Computed values

- MgV4O4(PO4)4 (P-1, #2): r2SCAN+U shifted to the HSE06 gap calculated onset above band gap 0.17 eV, onset of direct absorption at 10 per μm 3.33 eV, direct absorption at 589 nm 0.00 per μm, efficiency of an ideal solar cell 0.5 μm thick by direct absorption 9.2 %
- wurtzite ZnTe (P63mc): r2SCAN shifted to the HSE06 gap with spin–orbit coupling calculated onset above band gap 0.12 eV, onset of direct absorption at 10 per μm 3.30 eV, direct absorption at 589 nm 0.39 per μm, efficiency of an ideal solar cell 0.5 μm thick by direct absorption 17.7 %